Calculated properties

When GdCuGa4 in Cmcm is calculated with PBE+U (remark: another spin order may be lower), the total magnetic moment per formula unit is 7.12 μB.

We ran DFT (r2SCAN) on Ti13Ta2NbN16 in P4/mmm and found that its total magnetic moment per formula unit is 0.00 μB.

We ran DFT (r2SCAN) on NiPt in P-6m2 and found that its total magnetic moment per formula unit is 1.14 μB.

When Rb2PbThF8 in Pm is calculated with DFT (r2SCAN), the total magnetic moment per formula unit is 0.00 μB.

When Fe4Co4PtNi in Amm2 is calculated with hybrid DFT (HSE06) (remark: another spin order may be lower), the total magnetic moment per formula unit is 20.90 μB.

When CaCr2O5 in P21/m is calculated with DFT-PBEsol (remark: not the ground state), the total magnetic moment per formula unit is 0.10 μB.

We ran r²SCANh on RbAgO2 in Cmcm and found that its total magnetic moment per formula unit is 0.00 μB.

We ran HISS on LaDyCu2Si2 in P-3m1 (remark: another spin order may be lower) and found that its total magnetic moment per formula unit is 4.68 μB.

We ran DFT (r2SCAN) on GaS in R3m and found that its total magnetic moment per formula unit is 0.00 μB.

When KCr3O8 in C2/m is calculated with DFT-PBE, the total magnetic moment per formula unit is 0.00 μB.

When LiMo4B4 in P-4m2 is calculated with r²SCAN+rVV10 (remark: the magnetic order is undecided), the total magnetic moment per formula unit is 0.00 μB.

We ran hybrid DFT (HSE06) on CsCu2P in R-3m and found that its total magnetic moment per formula unit is 0.00 μB.